Simulation summary

* alpha-Bi: r2SCAN meta-GGA conventional cell volume (hexagonal axes) 221.0 Å³, number of atoms in the cell 6
* Al3As2InP2 [Pm, No. 6]: GGA-PBEsol conventional cell volume 182.5 Å³, number of formula units Z 1
* NdNi2O6Sb [C2/m, No. 12]: r²SCAN+U+rVV10 conventional cell volume 251.2 Å³, number of atoms in the cell 20
* Ge2Re [C2/m, No. 12]: r2SCAN meta-GGA conventional cell volume 193.1 Å³, number of formula units Z 4
* Pd5AuIn2 [I4/mmm]: r2SCAN meta-GGA conventional cell volume (16 atoms) 262.3 Å³, volume per atom 16.40 Å³
* TaNb2Si2 [P4/mbm]: r2SCAN meta-GGA conventional cell volume (Z = 2) 157.6 Å³, volume per atom 15.76 Å³
* O4Sn2Zr [P2_1/c, No. 14]: r²SCAN+rVV10 conventional cell volume 416.1 Å³, number of atoms in the cell 28
* Al4AsGa6P8Sb [Pm, No. 6]: GGA-PBEsol conventional cell volume 425.1 Å³, number of formula units Z 1, volume per atom 21.25 Å³